Formula & Space group & Method & Result \\
\hline
rhombohedral RaPtCl$_{6}$ & R$\bar{3}$m, #166 & DFT-PBEsol & cell volume V (hexagonal axes, Z = 3) 617.1 Å³ \\
tetragonal KAlTe$_{2}$ & I4/mcm, #140 & hybrid DFT (HSE06) & cell volume V (16 atoms) 525.8 Å³ \\
orthorhombic K$_{2}$NiSb$_{2}$ & Cmcm, #63 & DFT (r2SCAN) & cell volume V (20 atoms) 625.0 Å³ \\
tetragonal K$_{2}$CdGeTe$_{4}$ & I$\bar{4}$2m, #121 & r²SCAN+rVV10 & cell volume V 523.5 Å³; number of atoms in the cell 16 \\
rhombohedral Ga$_{6}$ScInN$_{8}$ & R$\bar{3}$m, #166 & DFT-PBE & cell volume V (hexagonal axes) 499.1 Å³; number of formula units Z 3 \\
trigonal VReP$_{2}$ & P$\bar{3}$m1, #164 & hybrid DFT (HSE06) & cell volume V (Z = 1) 52.76 Å³ \\
rhombohedral SrZrSb$_{2}$ & R$\bar{3}$m, #166 & r²SCAN+rVV10 & cell volume V (hexagonal axes) 359.9 Å³; number of atoms in the cell 12 \\
GaIn2N3 & P-3m1 & DFT-PBE & cell volume V 71.68 Å³; number of formula units Z 1; volume per atom 11.95 Å³ \\
tetragonal VWC$_{2}$ & P4/mmm, #123 & DFT-PBEsol & cell volume V 38.33 Å³; number of atoms in the cell 4 \\
rhombohedral ordered Sn$_{0.2}$Ge$_{0.8}$Se$_{0.8}$Te$_{0.2}$ & R3m, #160 & optPBE-vdW & cell volume V (hexagonal axes, 30 atoms) 790.5 Å³ \\
half-Heusler DyNiSb & - & PBE+U & cell volume V 259.0 Å³; number of atoms in the cell 12 \\
trigonal KPbIrH$_{6}$ & P3m1, #156 & DFT (r2SCAN) & cell volume V (9 atoms) 118.9 Å³ \\
rhombohedral YLa$_{3}$O$_{6}$ & R$\bar{3}$, #148 & DFT-PBEsol & cell volume V (hexagonal axes, Z = 3) 519.1 Å³; volume per atom 17.30 Å³ \\
SbNbO4 & Pnna & DFT-PBEsol & cell volume V (Z = 4) 324.9 Å³ \\
InSnTe3 & P-31m & DFT (LDA) & cell volume V (10 atoms) 328.3 Å³; volume per atom 32.83 Å³ \\
Co2PdNi6 & C2/m & DFT-PBEsol & cell volume V (18 atoms) 196.5 Å³ \\
monoclinic ZnSc$_{8}$Ti$_{9}$N$_{18}$ & C2/m, #12 & DFT (r2SCAN) & cell volume V (72 atoms) 737.3 Å³ \\
monoclinic AlGa$_{3}$S$_{4}$Te$_{2}$ & Cm, #8 & PET-OMAD-S (machine-learned potential) & cell volume V 501.5 Å³; number of formula units Z 2 \\
rhombohedral MgLa$_{2}$SiO$_{6}$ & R$\bar{3}$, #148 & MACE-MPA-0 (machine-learned potential) & cell volume V (hexagonal axes) 339.3 Å³; number of atoms in the cell 30; volume per atom 11.31 Å³ \\
hexagonal HfNi$_{6}$Al & P$\bar{6}$m2, #187 & DFT-PBEsol & cell volume V (Z = 1) 94.03 Å³ \\
monoclinic CuSi$_{4}$P$_{3}$ & Pc, #7 & DFT (r2SCAN) & cell volume V 294.9 Å³; number of formula units Z 2 \\
monoclinic MgCd$_{3}$S$_{4}$ & P2$_{1}$/m, #11 & MACE-MPA-0 (machine-learned potential) & cell volume V 322.0 Å³; number of formula units Z 2 \\
tetragonal Mg$_{5}$RhPd$_{5}$Pb & P4/nmm, #129 & DFT (r2SCAN) & cell volume V 389.5 Å³; number of formula units Z 2; volume per atom 16.23 Å³ \\
orthorhombic CaAg$_{2}$Bi$_{2}$ & Cmcm, #63 & r²SCAN+rVV10 & cell volume V (Z = 4) 498.6 Å³; volume per atom 24.93 Å³ \\